{"compound": "orthorhombic Fe3Co", "space_group": "Cmmm, No. 65", "method": "r2SCAN", "CIELAB lightness L*": 79, "CIE a*": 2, "yellowness (b*)": 3, "CIELAB chroma C*": 3}
{"compound": "Ba2Pt2In", "space_group": "C2/c", "method": "r2SCAN", "CIELAB lightness L*": 77, "CIE a*": 0.00, "yellowness (b*)": 12, "CIELAB chroma C*": 12}
{"compound": "tetragonal ScCu4Zn4", "space_group": "I4/mmm, No. 139", "method": "r2SCAN", "CIELAB lightness L*": 85, "CIE a*": 0.00, "yellowness (b*)": 7, "CIELAB chroma C*": 7}
{"compound": "orthorhombic Mg2Rh4Si3", "space_group": "Cmce, No. 64", "method": "r2SCAN", "CIELAB lightness L*": 75, "CIE a*": 3, "yellowness (b*)": 1, "CIELAB chroma C*": 3}
{"compound": "Mg2ZrCu9", "space_group": "R-3m", "method": "r2SCAN", "CIELAB lightness L*": 86, "CIE a*": 0.00, "yellowness (b*)": 7, "CIELAB chroma C*": 7}
{"compound": "tetragonal TaNb5W4", "space_group": "P4/mmm, No. 123", "method": "r2SCAN", "CIELAB lightness L*": 79, "CIE a*": 1, "yellowness (b*)": 1, "CIELAB chroma C*": 2}
{"compound": "tetragonal Fe4CoSiB2", "space_group": "I4/mcm, No. 140", "method": "r2SCAN", "CIELAB lightness L*": 77, "CIE a*": -1, "yellowness (b*)": 1}
{"compound": "tetragonal BaMgPd", "space_group": "P4/nmm, No. 129", "method": "r2SCAN", "CIELAB lightness L*": 77, "CIE a*": 4, "yellowness (b*)": -3, "CIELAB chroma C*": 5}